Calculated properties

When ScHfN2 (P4/mmm) is calculated with r²SCAN, the D(E_F) with spin-orbit interaction is 0.21 per eV per atom and the SOC-corrected cohesive energy is 7.01 eV atom⁻¹. We ran r2SCAN+rVV10 on Y3MgIn3Te8 (yttrium magnesium indium telluride) (#166) and found that its D(E_F) with spin-orbit interaction is 0.44 per eV per atom. We ran r²SCAN on the Sr-Au-In-Bi compound Sr2Au3In4Bi (#115) and found that its D(E_F) with spin-orbit interaction is 0.35 per eV per atom. We ran r²SCAN on the Hf-Ir-Pd compound Hf2IrPd (#63) and found that its D(E_F) with spin-orbit interaction is 0.54 per eV per atom. When Au4Sb (gold antimonide) (#87) is calculated with r²SCAN, the D(E_F) with spin-orbit interaction is 0.28 per eV per atom. We ran r²SCAN on Ba4AuIn3 (P4/mmm) and found that its D(E_F) with spin-orbit interaction is 0.65 per eV per atom. When the Sr-Rh-Sn compound Sr2Rh3Sn5 (#72) is calculated with r²SCAN, the D(E_F) with spin-orbit interaction is 0.59 per eV per atom. We ran r²SCAN on the Pd-Pt-Cu compound Pd5Pt2Cu (#71) and found that its D(E_F) with spin-orbit interaction is 1.38 per eV per atom.